{"compound": "Mg2AlNbO6 (magnesium aluminum niobium oxide)", "space_group": "R32", "method": "r2SCAN meta-GGA", "total magnetic moment [μB per formula unit]": 0.00}
{"compound": "NaBiTe2 (sodium bismuth telluride)", "space_group": "I4/mcm", "method": "HSEsol", "total magnetic moment per formula unit [μB]": 0.00}
{"compound": "Fe2Ni intermetallic", "space_group": "Cmcm", "method": "r2SCAN meta-GGA", "magnetic moment per formula unit [μB]": 6.56}
{"compound": "Ni3CuO (nickel copper oxide)", "space_group": "Pm-3m", "method": "r2SCAN meta-GGA", "net magnetic moment per f.u. [μ_B]": 0.00}
{"compound": "BaCuAl intermetallic", "space_group": "P2_13", "method": "r2SCAN meta-GGA", "magnetic moment [μB per formula unit]": 0.00}
{"compound": "NaLiUF8 (sodium lithium uranium fluoride)", "space_group": "I-4", "method": "r²SCAN+U", "total spin moment per formula unit [μB]": 0.00}
{"compound": "BaMn2PAs", "space_group": "I4mm", "method": "r2SCAN meta-GGA", "remark": "other calculations of this phase find no net moment", "magnetic moment [μB per formula unit]": 4.68}
{"compound": "NaBa2ZrN3 (sodium barium zirconium nitride)", "space_group": "P4/nmm", "method": "r2SCAN meta-GGA", "magnetic moment [μB per formula unit]": 0.00}
{"compound": "Pd15P2 (palladium phosphide)", "space_group": "R-3", "method": "r2SCAN meta-GGA", "net magnetic moment [μB per formula unit]": 0.00}
{"compound": "TlV3S5", "space_group": "C2/m", "method": "r2SCAN meta-GGA", "net magnetic moment [μB/formula unit]": 2.00}
{"compound": "Ba2HfVO6 (barium hafnium vanadium oxide)", "space_group": "P4/mmm", "method": "DFT-LDA", "remark": "another spin order may be lower", "total magnetic moment [μB per formula unit]": 0.77}
{"compound": "PtMoO4", "space_group": "C2/c", "method": "r2SCAN meta-GGA", "total magnetic moment [μB/formula unit]": 0.00}
{"compound": "AgBe7Sn8As16 (silver beryllium tin arsenide)", "space_group": "I-4", "method": "r²SCANh", "net magnetic moment [μB per formula unit]": 0.00}
{"compound": "LiMo2S4F", "space_group": "R-3m", "method": "r2SCAN meta-GGA", "net moment [μB/formula unit]": 0.00}
{"compound": "CrBS3", "space_group": "R-3c", "method": "r2SCAN meta-GGA", "net moment [μB/formula unit]": 0.00}
{"compound": "CsAs3F10", "space_group": "Cm", "method": "r2SCAN meta-GGA", "magnetic moment per formula unit [μB]": 0.00}
{"compound": "Ru3Ge (ruthenium germanide)", "space_group": "Pm-3m", "method": "HISS", "remark": "another spin order may be lower", "total spin moment [μB per formula unit]": 4.37}
{"compound": "PbFe2HfO6 (lead iron hafnium oxide)", "space_group": "R32", "method": "revTPSS", "remark": "another spin order may be lower", "magnetic moment [μB/formula unit]": 6.05}
{"compound": "LuBiI3Br3", "space_group": "R3", "method": "r²SCAN+D4", "net moment [μB/formula unit]": 0.00}
{"compound": "BaLaYMgPo5", "space_group": "Cmc2_1", "method": "r²SCAN+rVV10", "total magnetic moment [μB per formula unit]": 0.00}
{"compound": "Co4InGa", "space_group": "P-6m2", "method": "DFT-LDA", "remark": "doubtful; another spin order may be lower", "net moment [μB/formula unit]": 3.25}
{"compound": "TaFeCoSi (tantalum iron cobalt silicide)", "space_group": "F-43m", "method": "HISS", "total spin moment [μB per formula unit]": 2.00}
{"compound": "BaCd(SO4)2", "space_group": "R-3m", "method": "HSE06 hybrid DFT", "total spin moment per formula unit [μB]": 0.00}
{"compound": "Li2HfI6 (lithium hafnium iodide)", "space_group": "P-31m", "method": "r²SCAN+rVV10", "magnetic moment [μB/formula unit]": 0.00}
{"compound": "YbSe2 (ytterbium selenide)", "space_group": "P4/nmm", "method": "r2SCAN meta-GGA", "total spin moment per formula unit [μB]": 0.62}
{"compound": "LaCoN3 (lanthanum cobalt nitride)", "space_group": "Cmmm", "method": "r2SCAN meta-GGA", "magnetic moment [μB per formula unit]": 0.00}
{"compound": "GaV2O4 (gallium vanadium oxide)", "space_group": "I-4m2", "method": "HSE06 hybrid DFT", "magnetic moment [μB/formula unit]": 0.00}
{"compound": "Y8Sc7Ga intermetallic", "space_group": "P-6m2", "method": "r2SCAN meta-GGA", "remark": "the magnetic order is undecided", "net magnetic moment [μB per formula unit]": 5.45}
{"compound": "Ac2OsN3", "space_group": "Immm", "method": "r²SCAN+rVV10", "total spin moment [μB per formula unit]": 0.00}
{"compound": "AcCuIrO5", "space_group": "P-1", "method": "r²SCAN+U", "total magnetic moment [μB per formula unit]": 0.00}
{"compound": "MnVO3 (manganese vanadium oxide)", "space_group": "R3c", "method": "DFT (PBEsol)", "total magnetic moment per formula unit [μB]": 0.00}
{"compound": "ZrMnSi (zirconium manganese silicide)", "space_group": "Pnma", "method": "r2SCAN meta-GGA", "total magnetic moment per formula unit [μB]": 2.10}